Computed values

Calculations on the (31-42) surface of Sr3In(BO3)3 in R-3 (ending in SrO (out of Sr3B3O5) over O, O, Sr2B3O4 (out of Sr3B3O5) and 2 O) with r2SCAN yield an energy of filled surface states above the top of the valence band of 1.09 eV, a depth of empty surface states below the conduction band minimum of 0.98 eV and a direction-averaged surface stress (tensile positive) of 0.1 N/m. Calculations on the (11-22) surface of CaTiTeO6 in P312 (ending in O over 2 O) with r2SCAN yield an energy of filled surface states above the top of the valence band of 0.57 eV and a direction-averaged surface stress (tensile positive) of 0.8 N/m. With r2SCAN+rVV10, we obtain for a (10-14)-oriented surface of KGdS₂ in R-3m (outermost layer S, subsurface KGd) an energy of filled surface states above the top of the valence band of 0.16 eV and a direction-averaged surface stress (tensile positive) of 0.5 N/m.